Simulation summary

r²SCAN run on Gd2RuOsP2O2 [P-4m2, No. 115] finished: energy above the hull (EAH) = 0.0 meV/atom, cohesive energy = 6.48 eV per atom, electronic DOS g(E_F) = 0.23 per eV per atom, bare Sommerfeld coefficient = 4.40 mJ/(mol K²), density = 9.08 g/cm3, formation energy with SOC = -2.108 eV per atom
r²SCAN run on Na4Sn2Si3O12 [R-3c, No. 167] finished: phonon entropy S_ph(50 K) = 29 J/(mol K), phonon entropy S_ph(100 K) = 111 J/(mol K), phonon entropy S_ph(200 K) = 279 J/(mol K), phonon entropy S_ph(298 K) = 416 J/(mol K), phonon entropy S_ph(600 K) = 714 J/(mol K), phonon entropy S_ph(1000 K) = 964 J/(mol K)
r²SCAN+rVV10 run on ZrSn2Se4 [Pbam, No. 55] finished: C_V at 50 K = 77.0 J/(mol K), C_V at 100 K = 131.6 J/(mol K), C_V at 200 K = 161.7 J/(mol K), C_V at 298 K = 168.7 J/(mol K), C_V at 600 K = 172.9 J/(mol K), C_V at 1000 K = 174.3 J/(mol K)
r²SCAN run on CaPd4Pt2 [I4/mmm, No. 139] finished: energy above the hull (EAH) = 55 meV/atom, cohesive energy = 4.66 eV per atom, electronic DOS g(E_F) = 0.96 per eV per atom, bare Sommerfeld coefficient = 15.89 mJ/(mol K²), density = 12 g/cm3, formation energy with SOC = -0.394 eV per atom
PBEsol+DMFT run on Cr3CN [Cmcm] finished: electronic specific heat coefficient = 15.790 mJ/(mol K²)
r²SCAN run on B2 TiCo [Pm-3m] finished: phonon entropy S_ph(50 K) = 2.0 J/(mol K), phonon entropy S_ph(100 K) = 12.6 J/(mol K), phonon entropy S_ph(200 K) = 36.4 J/(mol K), phonon entropy S_ph(298 K) = 53.8 J/(mol K), phonon entropy S_ph(600 K) = 87.0 J/(mol K), phonon entropy S_ph(1000 K) = 112.2 J/(mol K)
PBEsol+DMFT run on MgTi2C [R-3m] finished: electronic specific heat coefficient = 6.648 mJ/(mol K²)
r²SCAN run on MgZnPdF6 [P-31c, No. 163] finished: phonon entropy S_ph(50 K) = 12.6 J/(mol K), phonon entropy S_ph(100 K) = 51.3 J/(mol K), phonon entropy S_ph(200 K) = 137.7 J/(mol K), phonon entropy S_ph(298 K) = 208.8 J/(mol K), phonon entropy S_ph(600 K) = 351.9 J/(mol K), phonon entropy S_ph(1000 K) = 463.5 J/(mol K)
r²SCAN+rVV10 run on Ag2HgSiSe3S [Cm, No. 8] finished: phonon entropy S_ph(50 K) = 85.6 J/(mol K), phonon entropy S_ph(100 K) = 162.4 J/(mol K), phonon entropy S_ph(200 K) = 269.6 J/(mol K), phonon entropy S_ph(298 K) = 341.6 J/(mol K), phonon entropy S_ph(600 K) = 476.0 J/(mol K), phonon entropy S_ph(1000 K) = 576.8 J/(mol K)
r²SCAN run on LaPt3Ge [Cmcm, No. 63] finished: energy above the hull (EAH) = 0.0 meV/atom, cohesive energy = 5.99 eV per atom, electronic DOS g(E_F) = 0.45 per eV per atom, bare Sommerfeld coefficient = 5.35 mJ/(mol K²), density = 13.66 g/cm3, formation energy with SOC = -0.980 eV per atom
r²SCAN run on SrAg3Al [Cmcm, No. 63] finished: energy above the hull (EAH) = 68 meV/atom, cohesive energy = 3.00 eV per atom, electronic DOS g(E_F) = 0.37 per eV per atom, bare Sommerfeld coefficient = 4.40 mJ/(mol K²), density = 6.72 g/cm3
harmonic phonons in HSE06 (with PBEsol+U's Born charges) run on ZnV3O7 [Pnma, No. 62] finished: HSE06 vibrational entropy S_vib at 298 K = 197 J/(mol K), heat capacity at 298 K in the harmonic approximation (HSE06) = 198 J/(mol K), HSE06 ratio of the top to the bottom of the first phonon gap (1 if gapless) = 1.28, highest Γ-point phonon frequency without LO-TO splitting (HSE06) = 1089 cm⁻¹, frequency of the most unstable phonon mode in HSE06 (negative, or 0 if all modes are stable) = 0 cm⁻¹, lowest HSE06 optical phonon frequency at Γ (negative if imaginary) = 45 cm⁻¹
r²SCAN run on Sr2AgHg [Amm2, No. 38] finished: energy above the hull (EAH) = 14 meV/atom, cohesive energy = 2.15 eV per atom, electronic DOS g(E_F) = 0.65 per eV per atom, bare Sommerfeld coefficient = 6.16 mJ/(mol K²), density = 6.16 g/cm3, formation energy with SOC = -0.456 eV per atom
r²SCAN run on Rb2ZnH4 [Pnma, No. 62] finished: C_V at 50 K = 49.7 J/(mol K), C_V at 100 K = 70.7 J/(mol K), C_V at 200 K = 94.5 J/(mol K), C_V at 298 K = 112.0 J/(mol K), C_V at 600 K = 143.5 J/(mol K), C_V at 1000 K = 160.3 J/(mol K)
r²SCAN run on Y3Ga2Sn2 [Immm, No. 71] finished: energy above the hull (EAH) = 55 meV/atom, cohesive energy = 4.27 eV per atom, electronic DOS g(E_F) = 0.57 per eV per atom, bare Sommerfeld coefficient = 9.45 mJ/(mol K²), density = 6.15 g/cm3, formation energy with SOC = -0.765 eV per atom
PBEsol run on Mg3CdAs8 [C222, No. 21] finished: linear CTE α_avg (300 K) = 6.220 ×10⁻⁶ K⁻¹, average Grüneisen parameter at room temperature = 0.470, constant-pressure heat capacity (Cp) at room temperature = 281.5 J/(mol K), 298.15 K entropy = 425.0 J/(mol K)
r²SCAN run on Ca2Al3Si [R-3m, No. 166] finished: energy above the hull (EAH) = 33 meV/atom, cohesive energy = 3.64 eV per atom, electronic DOS g(E_F) = 0.38 per eV per atom, bare Sommerfeld coefficient = 5.46 mJ/(mol K²), density = 2.60 g/cm3
r²SCAN+rVV10 run on amorphous As23Se61Te16 (remark: a learned potential made the glass) finished: vibrational entropy at room temperature = 5.34 k_B per atom, ZPE = 23.7 meV/atom
PBEsol+DMFT run on LaLu2NiAl3Ge2 [Amm2, No. 38] finished: electronic specific heat coefficient = 9.090 mJ/(mol K²)
r²SCAN+rVV10 run on Rb2S2 (dirubidium disulfide) [P-62m, No. 189] finished: C_V at 50 K = 49.6 J/(mol K), C_V at 100 K = 76.0 J/(mol K), C_V at 200 K = 90.4 J/(mol K), C_V at 298 K = 94.8 J/(mol K), C_V at 600 K = 98.4 J/(mol K), C_V at 1000 K = 99.2 J/(mol K)
PBEsol+DMFT run on NiAg2Cu4 [Cm, No. 8] finished: electronic specific heat coefficient = 8.575 mJ/(mol K²)
r²SCAN+U run on CrVO4-type vanadium(III) orthophosphate (VPO4) [Cmcm, No. 63] finished: C_V at 50 K = 7.2 J/(mol K), C_V at 100 K = 30.0 J/(mol K), C_V at 200 K = 70.2 J/(mol K), C_V at 298 K = 94.8 J/(mol K), C_V at 600 K = 129.0 J/(mol K), C_V at 1000 K = 141.0 J/(mol K)
PBEsol+DMFT run on NiCuTe [P4/nmm, No. 129], (001) slab, 5.8 Å thick film finished: electronic specific heat coefficient = 6.828 mJ/(mol K²)
PBEsol+DMFT run on Ti2CoZn [P4/mmm], (110) surface, 10.6 Å film finished: electronic specific heat coefficient = 18.980 mJ/(mol K²)
r²SCAN run on Sr2CuIn [Amm2, No. 38] finished: energy above the hull (EAH) = 91 meV/atom, cohesive energy = 2.71 eV per atom, electronic DOS g(E_F) = 0.78 per eV per atom, bare Sommerfeld coefficient = 7.32 mJ/(mol K²), density = 4.48 g/cm3
r²SCAN run on HfRuAl3 [Pm-3m, No. 221] finished: energy above the hull (EAH) = 98 meV/atom, cohesive energy = 5.26 eV per atom, electronic DOS g(E_F) = 0.38 per eV per atom, bare Sommerfeld coefficient = 4.45 mJ/(mol K²), density = 7.45 g/cm3, formation energy with SOC = -0.572 eV per atom
r²SCAN run on LaS2 [Pnma] finished: C_V at 50 K = 18.9 J/(mol K), C_V at 100 K = 43.8 J/(mol K), C_V at 200 K = 63.3 J/(mol K), C_V at 298 K = 69.0 J/(mol K), C_V at 600 K = 73.2 J/(mol K), C_V at 1000 K = 74.4 J/(mol K)
r²SCAN run on LiErP4O12 (lithium erbium tetraphosphate) [C2/c, No. 15] finished: C_V at 50 K = 41 J/(mol K), C_V at 100 K = 108 J/(mol K), C_V at 200 K = 212 J/(mol K), C_V at 298 K = 279 J/(mol K), C_V at 600 K = 380 J/(mol K), C_V at 1000 K = 419 J/(mol K)
PBEsol+DMFT run on CaTi2O4 [Cmcm, No. 63], shear strain of +1.5% between the [100] and [001] directions finished: electronic specific heat coefficient = 10.591 mJ/(mol K²)
r²SCAN+rVV10 run on In4Te3Se [P2/c] finished: energy above the hull (EAH) = 68 meV/atom, cohesive energy = 3.02 eV per atom, electronic DOS g(E_F) = 0.46 per eV per atom, bare Sommerfeld coefficient = 8.72 mJ/(mol K²), density = 6.73 g/cm3, formation energy with SOC = -0.419 eV per atom
r²SCAN run on CoRu7 [P-6m2, No. 187] finished: phonon entropy S_ph(50 K) = 8.8 J/(mol K), phonon entropy S_ph(100 K) = 55.2 J/(mol K), phonon entropy S_ph(200 K) = 154.4 J/(mol K), phonon entropy S_ph(298 K) = 225.6 J/(mol K), phonon entropy S_ph(600 K) = 359.2 J/(mol K), phonon entropy S_ph(1000 K) = 460.0 J/(mol K)
r²SCAN run on Mg3Ir5B2 [P4/mbm, No. 127] finished: energy above the hull (EAH) = 12 meV/atom, cohesive energy = 5.80 eV per atom, electronic DOS g(E_F) = 0.29 per eV per atom, bare Sommerfeld coefficient = 6.8 mJ/(mol K²), density = 13.29 g/cm3, formation energy with SOC = -0.465 eV per atom